Computed values

- Fe2B7 (Pbam): PBEsol+DMFT at 600 K with a fixed double counting magnetic-ion contribution to the states at the poorer edge of the DMFT gap (0 if there is no gap or a wide band sets it) 0.00 %, electronic heat capacity coefficient by DMFT 18.9 mJ/(mol K²)